Computed values

- Hf4RhAu [P4/mmm]: HSEsol cell volume per atom 19 Å^3/atom
- MgTiN2 [Pnma], holes: r²SCAN with spin–orbit coupling (remark: The undoped crystal's own electrons and holes change the coefficient by 10 μV/K or more up to 10¹⁸ per cm³ at 900 K, and the second set's often at heavier doping and lower temperature too. Those values hang on the gap, and on giving electrons and holes the same relaxation time. r2SCAN usually makes a gap too narrow. HSE06 gives these bands a gap of 1.65 eV) maximum PF/τ at 300 K 3.4 ×10¹⁰ W/(m K² s), maximum PF/τ at 600 K 9.5 ×10¹⁰ W/(m K² s), maximum PF/τ at 900 K 17 ×10¹⁰ W/(m K² s)